DFT results

Formula	Space group	Functional	Cell volume per atom [Å³/atom]
CaSeO₄ (calcium selenate)	I4₁/amd	DFT-r2SCAN	14
K4Sr2SnP4	Cc	r²SCAN+rVV10	30